Q: What does DFT (PBEsol) give for Pt2Te in P63/mmc (+4.5% uniaxial strain along [1-100])?
A: The volume is 19.3 Å³ per atom.

Task: estimate the r2SCAN meta-GGA result for Fe0.62P0.25Ta0.13 amorphous alloy (remark: a learned potential made the glass).
Answer: density 8.721 g/cm³, mean coordination 11.94, mean bond length 2.610 Å and formation energy -0.197 eV/atom

Task: estimate the TASK result for the (100) surface of In2Al3P2As3 in Imm2 (4.1 Å film).
Answer: theoretical band gap 2.49 eV

Q: What does r2SCAN meta-GGA give for Ru2GeZn in P4/mmm?
A: The formation energy is -0.11 eV per atom.